cesium hexachloroniobate(V) in C2/c, #15 by r2SCAN+rVV10 shifted to the HSE06 gap => direct optical absorption onset E_onset at 1 μm⁻¹ 3.48 eV, computed onset energy in excess of the band gap Eg 0.08 eV, direct optical absorption onset E_onset at 10 μm⁻¹ 3.56 eV, direct absorption coefficient at 589 nm 0.00 per μm, theoretical maximum power conversion efficiency of a 0.5 μm thick solar cell from direct absorption 1.4 %